With r2SCAN, we obtain for Rb3DyV2O8 [P-3m1] a heat of formation of -2.8 eV/atom.
With r²SCAN+rVV10, we obtain for P-1 Ca2V2O7(001) grown on P6_3/mmc MoSe2(0001) a work of separation W_sep of 0.353 J m-2, a shortest interatomic distance across the interface of 2.92 Å and an interface dipole (ID) of -0.00284 eV.
Calculations on AgAu3ZnGa [P21/m] with r2SCAN yield an Ag 4d electron count per atom (filled states) of 9.8, a centroid of the occupied Ag 4d PDOS (EF = 0) of -5.12 eV, an Au 5d electron count per atom (filled states) of 9.7, a centroid of the occupied Au 5d PDOS (EF = 0) of -4.81 eV, a Zn 3d electron count per atom (filled states) of 10 and a centroid of the occupied Zn 3d PDOS (EF = 0) of -7.70 eV.
Calculations on D019 Ti3In with PBEsol yield a mean density of states in a window of roughly ±0.2 eV centred on EF of 0.993 states/eV per atom.
With r²SCAN with spin–orbit coupling, we obtain for K3Os(SO2)(CN)4·H2O [P-1] a valence-band spin-splitting energy of 0.00 meV, a linear spin-splitting coefficient for holes of 0.00 eV Å, a conduction-band spin splitting Δc of 0.00 meV and a coefficient α of the linear-in-k spin splitting in the conduction band of 0.00 eV Å.
Calculations on V_Zn^{0} in ordered Mg0.25Zn0.75O [Cm] with r2SCAN yield a net moment change per monovacancy (ΔM_vac) of 2 μB.
With r²SCAN with spin–orbit coupling, we obtain for negative charge carriers (e⁻) in ErBi2O4Cl [P4/mmm] a maximum PF/τ at 300 K of 2.4 ×10¹⁰ W/(m K² s), a maximum PF/τ at 600 K of 6.5 ×10¹⁰ W/(m K² s) and a maximum PF/τ at 900 K of 12 ×10¹⁰ W/(m K² s).
With r2SCAN, we obtain for Sc6SiAs2Se3 [C2/m] an electric field gradient (EFG) Vzz at silicon nuclei of -0.27 ×10²¹ V/m², an asymmetry parameter η of the Si EFG tensor of 0.87, an electric field gradient (EFG) Vzz at arsenic nuclei of 0.28 ×10²¹ V/m², an asymmetry parameter η of the As EFG tensor of 0.49, an As quadrupolar coupling magnitude of 2.09 MHz and a highest As NQR frequency of 1.09 MHz.
With r²SCAN with HSE06 band edges, we obtain for F_O in La2Si2O7 [C2/m] (4i site at (0.36, 0, 0.71), under the growth conditions most favorable for the defect) (remark: further charges may be stable) a midgap formation energy of 0.42 eV.
With r2SCAN, we obtain for MgHgSi2As4 [I-4] (at 600 K) a κL of 1.6 W/m·K, an isotopically pure lattice thermal conductivity of 1.6 W/m·K, a lattice thermal conductivity at a crystallite size of 100 nm of 1.1 W/m·K, a phonon thermal diffusivity Dph of 0.94 mm²/s, a CV/V of 1.70 MJ/(m³ K) and a heat-capacity-weighted mean anharmonic linewidth relative to frequency (%) of 3.3.
Calculations on holes in Cs4Mg3H10 [Cmce] with HSE06 with spin–orbit coupling yield a Seebeck coefficient α for a doping density of 1e+18/cm³ at 300 K of 655 uV/K, a Seebeck coefficient α for a doping density of 1e+19/cm³ at 300 K of 458 uV/K, a Seebeck coefficient α for a doping density of 1e+20/cm³ at 300 K of 264 uV/K and a Seebeck coefficient α for a doping density of 1e+21/cm³ at 300 K of 99 uV/K.
Calculations on Cu3P2S8 [P-3m1] with r²SCAN+rVV10 yield an electric field gradient (EFG) Vzz at copper nuclei of -6.41 ×10²¹ V/m², an asymmetry parameter η of the Cu EFG tensor of 0.24, a Cu quadrupolar coupling magnitude of 34.1 MHz, a highest Cu NQR frequency of 17.2 MHz, an electric field gradient (EFG) Vzz at phosphorus nuclei of -2.39 ×10²¹ V/m² and an asymmetry parameter η of the P EFG tensor of 0.00.
With HSE06, we obtain for the (001) surface of Na3VF6 [P21/c] (ending in Na over F, from the bulk band edges) a surface IP of 5.5 eV.
Calculations on Cmc21 BaMgF4(010) on F-43m GaAs(110) with r²SCAN+rVV10 with HSE06 band edges yield a barrier height for holes going from the film to the substrate of -6.15 eV and a barrier height for electrons going from the substrate to the film of 2.01 eV.
With PET-OMat-S (machine-learned potential), we obtain for YZrCo2(110) surface [P4/mmm] (4.5 Å slab) a surface energy of 1.2 J m-2.
Calculations on MnNi2Cu [P4/mmm] with r2SCAN yield a Ni quadrupolar coupling magnitude of 2.01 MHz, a highest Ni NQR frequency of 1.13 MHz, an electric field gradient (EFG) Vzz at copper nuclei of -0.40 ×10²¹ V/m², an asymmetry parameter η of the Cu EFG tensor of 0.00, a Cu quadrupolar coupling magnitude of 2.15 MHz and a highest Cu NQR frequency of 1.08 MHz.